First-principles data

crystal  symmetry  functional  remark  result
Pt-Ag-Sn compound Pt₂AgSn  P4/mmm  r²SCAN  -  unit cell volume 67.44 Å³; number of formula units Z 1
calcium magnesium selenide (CaMg₂Se₃)  P3̄m1  PBEsol+D3  -  unit cell volume (Z = 1) 131.1 Å³; volume per atom 21.84 Å³
Ti2IrRh3Sn2  C222  HSE06  -  unit cell volume 246.2 Å³; number of formula units Z 2
Rh5Zn4Al  P4/mmm  PET-OMAD-S (machine-learned potential)  -  unit cell volume 131.0 Å³; number of atoms in the cell 10
perovskite YScO₃  -  r²SCAN  -  unit cell volume (Z = 4) 246.3 Å³
Co-Ag-Cu compound CoAgCu  P3m1  PET-OMat-S (machine-learned potential)  not the ground state  unit cell volume 40.94 Å³; number of atoms in the cell 3
titanium copper silicide (Ti₃Cu₄Si₂)  P6̄2m  r²SCAN  -  unit cell volume 121.5 Å³; number of atoms in the cell 9
La₃Mg₂Sb₃O₁₄  R3̄m  r²SCAN  -  unit cell volume (hexagonal axes) 863.9 Å³; number of atoms in the cell 66
W  -  OFR2  -  unit cell volume 31.40 Å³; number of atoms in the cell 2; volume per atom 15.70 Å³
lead mercury iodide (PbHgI₄)  R3̄m  r2SCAN+rVV10  -  unit cell volume (hexagonal axes, Z = 3) 703.4 Å³; volume per atom 39.08 Å³
lanthanum bismuth aluminum oxide (LaBiAl₂O₆)  P4/nbm  GGA-PBEsol  -  unit cell volume (20 atoms) 214.6 Å³
Lu₃ScC₂F₄  Cm  SevenNet-l3i5+D3(BJ) (machine-learned potential)  -  unit cell volume (20 atoms) 280.0 Å³
Pt-Ni-Co compound PtNi₂Co₃  P4/mmm  r²SCAN  -  unit cell volume 69.95 Å³; number of formula units Z 1; volume per atom 11.66 Å³
magnesium cadmium zinc oxide (MgCdZn₄O₆)  Cm  GGA-PBEsol  -  unit cell volume (24 atoms) 298.3 Å³
Ti-Ta-Ni-Al compound TiTaNi₂Al₄  Pmm2  EAM (force field)  doubtful: it relaxed to a cell whose proportions differ from the given one's by over 8%  unit cell volume (8 atoms) 124.8 Å³; volume per atom 15.59 Å³
rubidium calcium niobium oxide (RbCa₅Nb₆O₁₉)  Pmc2₁  r²SCAN  -  unit cell volume 823.4 Å³; number of atoms in the cell 62
InAl₄As₄P  R3m  r²SCAN  -  unit cell volume (hexagonal axes, 30 atoms) 702.9 Å³
Zr2N2Te  Immm  r²SCAN  -  unit cell volume 196.8 Å³; number of formula units Z 2
Ti7WN8  Fm-3m  r²SCAN  -  unit cell volume (Z = 4) 610.6 Å³
FePtNi3  Cmcm  PET-OMat-S (machine-learned potential)  -  unit cell volume 241.1 Å³; number of atoms in the cell 20; volume per atom 12.06 Å³
indium vanadium rhenium oxide (In₇V₈ReO₃₂)  C2/m  r²SCAN  -  unit cell volume (Z = 2) 1291 Å³
actinium ruthenium germanide (AcRu₂Ge₂)  I4/mmm  r²SCAN  -  unit cell volume (10 atoms) 197.9 Å³
MnCd2Zn3O6  P3m1  PET-OMat-S (machine-learned potential)  -  unit cell volume 170.1 Å³; number of atoms in the cell 12
barium platinum oxide (BaPtO₃)  P6₃/mmc  r²SCAN  -  unit cell volume 153.3 Å³; number of atoms in the cell 10